Simulation summary

Formula; Symmetry; Functional; Result
triclinic Lu(IO₃)(OH)₂; P1, No. 1; r2SCAN+rVV10; "unit-cell volume 129.9 Å³; number of formula units Z 1; volume per atom 14.43 Å³"
trigonal Sr₃Ru₂Sb₄O₁₈; P3̄1m, No. 162; r2SCAN meta-GGA; "cell volume V 385.8 Å³; number of formula units Z 1"
tetragonal ZnIn₂GeAs₄; I4̄2m, No. 121; GGA-PBEsol; "conventional cell volume 403.8 Å³; number of formula units Z 2"
rhombohedral W₃Se₄; R3̄, No. 148; GFN1-xTB (tight binding); volume of the unit cell (hexagonal axes, Z = 6) 879.8 Å³
rhombohedral Pd₃Cu₂; R3̄m, No. 166; GGA-PBEsol; unit cell volume (hexagonal axes, 15 atoms) 201.1 Å³
Si3O4N2H2; Cc; r2SCAN+rVV10; "volume of the conventional unit cell 505.6 Å³; number of atoms in the cell 44"
rhombohedral In₂Ga₃AsSb₄; R3m, No. 160; r2SCAN meta-GGA; "conventional cell volume (hexagonal axes) 900.8 Å³; number of formula units Z 3; volume per atom 30.03 Å³"
rock salt indium phosphide; Fm3̄m, No. 225; rSCAN; "cell volume V 165.3 Å³; number of atoms in the cell 8"
tetragonal CaTc₂Ge₂; I4/mmm, No. 139; r2SCAN meta-GGA; "unit cell volume 184.1 Å³; number of atoms in the cell 10; volume per atom 18.41 Å³"
rhombohedral CdAuAlSe₄; R3m, No. 160; MACE-MPA-0 (machine-learned potential); "unit cell volume (hexagonal axes) 551.9 Å³; number of atoms in the cell 21"
L12 Fe₃Ni; Pm3̄m, No. 221; GGA-PBEsol; "volume of the unit cell 42.04 Å³; number of atoms in the cell 4"
Al2SnOBr6; P21/c; r2SCAN+rVV10; "unit cell volume 1197 Å³; number of formula units Z 4"
monoclinic MgZnCl₄; P2/m, No. 10; PBE+D3(BJ); "cell volume 129.5 Å³; number of formula units Z 1"
hexagonal Lu₃NiGa₅; P6̄2m, No. 189; GGA-PBE; "unit cell volume 166.7 Å³; number of atoms in the cell 9; volume per atom 18.52 Å³"
InAl2P2As; Imm2; PET-OMat-S (machine-learned potential); unit cell volume (12 atoms) 280.4 Å³
tetragonal magnesium chloride (MgCl₂); P4₂/nmc, No. 137; r2SCAN+rVV10; conventional cell volume (6 atoms) 153.7 Å³
orthorhombic ZrMo₂N₃; Cmc2₁, No. 36; r2SCAN meta-GGA; "unit-cell volume (24 atoms) 259.1 Å³; volume per atom 10.80 Å³"
tetragonal indium antimonide (InSb); P4₂/mnm, No. 136; PET-OMAD-S (machine-learned potential); "conventional cell volume 292.9 Å³; number of atoms in the cell 8"
tetragonal EuMn₂GeSi; I4mm, No. 107; r2SCAN meta-GGA; unit-cell volume (10 atoms) 186.3 Å³
monoclinic thallium iodide (TlI); P2₁/m, No. 11; r2SCAN+rVV10+SOC; "unit cell volume 151.2 Å³; number of atoms in the cell 4; volume per atom 37.81 Å³"
cubic CsFeO₂; P2₁3, No. 198; HSE06 hybrid DFT; "volume of the unit cell 605.4 Å³; number of formula units Z 8"
monoclinic CuInBr₄; C2/m, No. 12; PBE+D3(BJ); "cell volume V 321.4 Å³; number of atoms in the cell 12; volume per atom 26.79 Å³"
Ti2Mo2Ru; I4/mmm; r2SCAN meta-GGA; "unit cell volume 151.6 Å³; number of formula units Z 2"
rhombohedral AlIn₂GaS₆; R3, No. 146; GGA-PBEsol; "unit cell volume (hexagonal axes) 586.7 Å³; number of formula units Z 3; volume per atom 19.56 Å³"